crystal & symmetry & method & remark & result \\
\hline
NiTaO4 & P2/c & r²SCAN+U & may be too low, without LO-TO splitting & highest phonon frequency ω_max 810 cm⁻¹ \\
Rb₂Ni₃S₄ & #69 & r2SCAN & - & highest phonon frequency ω_max 379 cm⁻¹; phonon band center 201 cm⁻¹; Debye temperature θD from the average phonon frequency 386 K; width of the widest forbidden frequency range between phonon bands 16 cm⁻¹; zero-point energy (ZPE) 37.4 meV atom⁻¹; cV(298 K) 0.428 J/(g K) \\
Cr₄OF₁₁ & #5 & r²SCAN+U & - & highest phonon frequency ω_max 679 cm⁻¹; frequency of the highest longitudinal optical (LO) mode at the Γ point 674 cm⁻¹; phonon band center 338 cm⁻¹; Debye temperature θD from the average phonon frequency 649 K; width of the widest forbidden frequency range between phonon bands 17 cm⁻¹; zero-point energy (ZPE) 62.9 meV atom⁻¹ \\
SrYAgSe₂S & #63 & r2SCAN & - & highest phonon frequency ω_max 288 cm⁻¹; frequency of the highest longitudinal optical (LO) mode at the Γ point 279 cm⁻¹; phonon band center 135 cm⁻¹; Debye temperature θD from the average phonon frequency 258 K; width of the widest forbidden frequency range between phonon bands 0 cm⁻¹; zero-point energy (ZPE) 25.0 meV atom⁻¹ \\